r2SCAN meta-GGA predicts that Rh₈Cr in #139 has a V/N of 13.7 Å³/atom.